DFT results

We ran r2SCAN meta-GGA on Ti4VS5 in #187 and found that its cell volume V (10 atoms) is 147.9 Å³.